Simulation summary

Zn2SnTa2O8 [C2/c]; HSE06; computed smallest direct band-gap energy E_g,dir: 3.72 eV; computed E_g^SOC: 3.69 eV; computed minimum direct band gap with spin-orbit coupling: 3.71 eV
KTlGeF6 [No. 149]; HSE06; computed smallest direct band-gap energy E_g,dir: 6.45 eV; computed E_g^SOC: 6.09 eV; computed minimum direct band gap with spin-orbit coupling: 6.22 eV